monoclinic Sr4IrZn3 in No. 6
functional: r2SCAN meta-GGA
formation enthalpy: -0.27 eV per atom

tetragonal ScAu2O4 in No. 88
functional: GGA-PBEsol
formation enthalpy: -1.29 eV per atom

Bi2VAsO8 in I-4
functional: r2SCAN meta-GGA
formation enthalpy: -1.81 eV per atom

monoclinic BaTi2O5 in No. 5
functional: r2SCAN meta-GGA
formation enthalpy: -3.39 eV per atom